Calculated properties

formula; symmetry; theory; result
NiIrF6; R-3; r2SCAN+U; "vib. entropy (50 K) 13.6 J/(mol K); vib. entropy (100 K) 48.8 J/(mol K); vib. entropy (200 K) 121.6 J/(mol K); vib. entropy (298 K) 182.4 J/(mol K); vib. entropy (600 K) 306.4 J/(mol K); vib. entropy (1000 K) 404.8 J/(mol K)"
Y3ScSn2C; Immm; r²SCAN; "energy above the convex hull 12 meV atom⁻¹; cohesive energy 5.25 eV/atom; density of states at the Fermi level 0.06 per eV per atom; bare Sommerfeld coefficient 0.91 mJ/(mol K²); crystal density 5.41 g/cm^3; formation energy with SOC -0.890 eV/atom"
Ti2CoAl3; P4/mmm; PBEsol+DMFT; electronic heat capacity coefficient 17.526 mJ/(mol K²)
TiPSe; Immm; PBEsol+DMFT; electronic heat capacity coefficient 0.900 mJ/(mol K²)